With r2SCAN+U, we obtain for Ti₂CoCaO₆ [P4₂/nmc] a unit cell volume (Z = 4) of 421.6 Å³.

With r2SCAN+D3(BJ), we obtain for CH₂N₄ [P1] a unit cell volume (7 atoms) of 69.92 Å³.